Calculated properties

Sr(ClO₂)₂ (strontium chlorite) [Ccce] by r²SCAN+rVV10 shifted to the HSE06 gap → direct absorption onset at α = 1 μm⁻¹ 4.97 eV, calculated absorption onset relative to the band gap 0.92 eV, direct absorption onset at α = 10 μm⁻¹ 5.70 eV, α_dir(589 nm) 0.00 per μm, photovoltaic efficiency limit of a 0.5 μm film from direct optical transitions 0.0 %
ordered In₀.₅Ga₀.₅Te [Pm] by r²SCAN+rVV10 → lattice thermal conductivity along the a axis at room temperature from the Boltzmann transport equation with r2SCAN 8.66 W/(m·K), lattice thermal conductivity along the b axis at room temperature (BTE, r2SCAN) 9.59 W/(m·K), lattice thermal conductivity along the c axis at room temperature (BTE, r2SCAN) 1.87 W/(m·K), phonon mean-free-path at a normalised accumulated thermal conductivity of 0.5 at room temperature (Peierls–Boltzmann equation, r²SCAN) 107.4 nm, isotope-pure κ_ph at room temperature, averaged over directions (BTE, r2SCAN) 6.65 W/(m·K), 4ph scattering rate Γ_4ph normalised by the total rate for heat-carrying modes at room temperature (BTE with r2SCAN force constants) 12.6 %
CsNbO3 [R3m] by MN15 → calculated lowest direct bandgap 6.852 eV
Bi₂Sr₂O₂Te₃ [C2/m] by r²SCAN+rVV10 → rms displacement of O along the a axis at 298 K 0.113 angstrom, rms displacement of O along the b axis at 298 K 0.107 angstrom, r.m.s. amplitude of thermal vibration of O along the c-axis at T = 298 K 0.100 angstrom, rms displacement of Te along the a axis at 298 K 0.115 angstrom, rms displacement of Te along the b axis at 298 K 0.111 angstrom, r.m.s. amplitude of thermal vibration of Te along the c-axis at T = 298 K 0.133 angstrom
LaCu2Sn2 [P4/nmm] by r2SCAN → mass per unit volume 7.79 g/cm^3, formation energy ΔE_cp relative to the most competing phases -22 meV/atom, atomization energy per atom 4.15 eV per atom, DOS(E_F) 0.36 per eV per atom
ilmenite-type LiNbO3 [R-3], at 300 K by r2SCAN → lattice thermal conductivity (κ_l) along [100] 3.2 W/(m·K), lattice thermal conductivity κ_l in the b direction 3.2 W/(m·K), κ_L,c 2.4 W/(m·K) [experimental value: LiNbO3 (R3c): thermal conductivity = 4.5 W/(m K) (single crystal, in the basal plane, 300 K), thermal conductivity = 4.4 W/(m K) (single crystal, along c, 300 K)]
Rb₂GeS₃ [C2/m], positive charge carriers (holes) by HSE06 with spin–orbit coupling → Seebeck coefficient S at T = 600 K and doping concentration 1e+18 cm⁻³ 758 μV/K, Seebeck coefficient S at T = 600 K and doping concentration 1e+19 cm⁻³ 560 μV/K, Seebeck coefficient S at T = 600 K and doping concentration 1e+20 cm⁻³ 363 μV/K, Seebeck coefficient S at T = 600 K and doping concentration 1e+21 cm⁻³ 177 μV/K
amorphous HfSiO4, interstitial Ni, mean over sites by HSE06 (remark: this method missed its lab check; a learned potential made the glass; only 3 of 6 sites gave a value) → vertical defect level above E_v, charge state +3 to +2 1.57 eV, vertical (Franck–Condon) +3 → +2 transition level below the CBM 4.37 eV
CrPO₄ (chromic phosphate) [Pnma] by r²SCAN+U shifted to the HSE06 gap → direct absorption onset at α = 1 μm⁻¹ 4.10 eV, calculated absorption onset relative to the band gap 0.06 eV, direct absorption onset at α = 10 μm⁻¹ 5.09 eV, α_dir(589 nm) 0.00 per μm, photovoltaic efficiency limit of a 0.5 μm film from direct optical transitions 0.0 %
B₇N₄P₃ [Cm] by rVV10 → electron band mass 0.47 mₑ
AgZnPd₁₀ [C2/m] by PBEsol → B_0 190 GPa
BaSnF6 [R-3], electrons by HSE06 with spin–orbit coupling → Seebeck coefficient S at T = 900 K and doping concentration 1e+18 cm⁻³ -576 μV/K, Seebeck coefficient S at T = 900 K and doping concentration 1e+19 cm⁻³ -378 μV/K, Seebeck coefficient S at T = 900 K and doping concentration 1e+20 cm⁻³ -191 μV/K, Seebeck coefficient S at T = 900 K and doping concentration 1e+21 cm⁻³ -57 μV/K
AgCa₃O₄ [Cmmm] by r2SCAN → V_zz(Ag) 10.1 ×10²¹ V/m², η_Q(Ag) 0.16
BeO [P63mc], In migration by the vacancy mechanism, wurtzite, on Be's site, paired with a vacancy of Be, charge -1 by r2SCAN → barrier to migration along the (0 0 1) plane 2.14 eV, upper bound on the 3D migration barrier 2.37 eV
ZrGeO₄ (001) (I4₁/a) on top of ZrO₂ (100) (Pca2₁) by r²SCAN+rVV10 with HSE06 band edges → VBM of ZrGeO₄ relative to ZrO₂ -0.381 eV, CBM of ZrGeO₄ relative to ZrO₂ -0.0593 eV
AlAg₂Mg₆ [Immm] by r2SCAN → lightness in the CIE L*a*b* color space 94, CIELAB a* -1, CIELAB yellow-blue coordinate b* 0.00, CIELAB chroma C* 1
TaSc₃O₇ [Cmcm] by r2SCAN → energy above the convex hull 108 meV/atom, atomization energy per atom 7.17 eV per atom, mass per unit volume 5.64 g/cm^3, formation energy with SOC -3.544 eV per atom
Bi2MgO4 [C2/m], interstitial O, in the growth that favours it most by r²SCAN with HSE06 band edges → defect formation energy ΔH_D,q (q = -2, E_F = E_V) 4.99 eV
GaCo₅Ti₄ [P4/mmm] by r2SCAN → lightness in the CIE L*a*b* color space 76, CIELAB a* 0.00, CIELAB yellow-blue coordinate b* -3, CIELAB chroma C* 3
LiBBr₄ [P4̄2c] by r²SCAN+rVV10 → electron band mass 1.20 mₑ
Al₄Ga₃CuCa₂ [P4̄m2] by HSE06 → density of states within about 0.2 eV of the Fermi energy 0.183 states/eV per atom, Voigt–Reuss–Hill shear modulus 41.68 GPa, E_VRH 103.2 GPa, C11 116.2 GPa, C12 40.77 GPa, C13 31.31 GPa
Zn₅CuSc₆ [Cmmm] by r2SCAN → C11 164 GPa, C12 23.5 GPa, C13 66.1 GPa, C22 165 GPa, C23 65.4 GPa, C33 121 GPa
BaP₁₀ [Cmc2₁], point defect Ge_{P}, 4a position (0, 0.41, 0.22), optimal growth conditions for forming this defect by r²SCAN with HSE06 band edges → defect formation energy ΔH_D,q (q = +1, E_F = E_V) 0.36 eV, defect formation energy ΔH_D,q (q = 0, E_F = E_V) 0.96 eV, defect formation energy ΔH_D,q (q = -1, E_F = E_V) 1.79 eV
Nb₃Cs₄Si₄O₁₇ [C2/m] by r2SCAN → calculated bandgap 0.10 eV
OsK₂Cs₂O₄ [C2/m] by r2SCAN → effective mass of holes in the b direction 6.1 mₑ, hole eff. mass (24° from [101]) 11 mₑ
GaAg₂Y₈ [C2/m] by r2SCAN → ρλ figure of merit along the worst transport axis 50.6 ×10⁻¹⁶ Ω m², transport spin polarisation 22 %
amorphous silicon magnesium oxynitride (Si₀.₆₈Mg₀.₃₂O₀.₇₀₅N₀.₆₅) by r²SCAN with HSE06's shift (remark: a learned potential made the glass) → calculated E_g (Tauc) 5.084 eV, RI at 633 nm 1.812
Mg₂Bi₂Ca₂O₉ [P3̄c1] by r2SCAN → net magnetic moment μ 0.00 μ_B/atom
Pt₈PdY₃ [R3m] by r2SCAN → calculated bandgap 0.00 eV
CaV(PO4)2 [C2/m] by HSE06 → calculated bandgap 3.14 eV
amorphous O-Te (33.3 at.% Te, balance O), point defect Cl_{O}, site-averaged by r2SCAN (remark: the same calculation in HSE06 failed its lab check; a learned potential made the glass) → (1+/0) defect level above the top of the valence band 2.21 eV, acceptor ionization energy (0/1-) 1.63 eV, (1+/1-) defect level above the top of the valence band 1.92 eV
Cu₅PdBaP₂ [P4/mmm], point defect V_{P}⁰, 36-atom supercell by HSE06 → density of states within about 0.4 eV of the Fermi energy 0.200 states/eV per atom